Simulation summary

DFT-HSE06 gives rock-salt TiC a conventional cell volume (8 atoms) of 79.78 Å³ and a volume per atom of 9.973 Å³. DFT-r2SCAN predicts that BaBePH in P3m1 has a conventional cell volume of 69.68 Å³ and a number of atoms in the cell of 4. MACE-MPA-0 (machine-learned potential) predicts that NbMo in R-3m has a conventional cell volume (hexagonal axes) of 103.5 Å³, a number of formula units Z of 3 and a volume per atom of 17.24 Å³. r2SCAN+rVV10 predicts that Sr7Mg4Cd13As16 in P-3m1 has a conventional cell volume of 998.8 Å³ and a number of atoms in the cell of 40.